Computed values

monoclinic Ga4Se3S2 [C2/m]
functional: PET-OMat-S (machine-learned potential)
unit cell volume: 384.8 Å³
number of formula units Z: 2

orthorhombic ordered Na0.5Li0.5AuGe [Imm2]
functional: r²SCAN
unit cell volume: 227.4 Å³
number of atoms in the cell: 12

monoclinic titanium oxide Ti2O3 [C2/m]
functional: SevenNet-l3i5 (machine-learned potential)
unit cell volume (Z = 2): 108.0 Å³

tetragonal TaSbS5 [I4mm]
functional: MACE-MPA-0 (machine-learned potential)
unit cell volume (14 atoms): 496.7 Å³

tetragonal Nb-Au compound Nb4Au [I4/m]
functional: vdW-DF3-opt2
unit cell volume: 177.3 Å³
number of atoms in the cell: 10

orthorhombic cesium palladium gallium selenide CsPdGaSe3 [Cmcm]
functional: r²SCAN
unit cell volume (24 atoms): 836.9 Å³

Mg2Cr2O7 [C2/m]
functional: r²SCAN
unit cell volume (22 atoms): 257.5 Å³
volume per atom: 11.70 Å³

tetragonal La-Cu-Al compound La2CuAl7 [P4mm]
functional: HISS
unit cell volume: 203.0 Å³
number of atoms in the cell: 10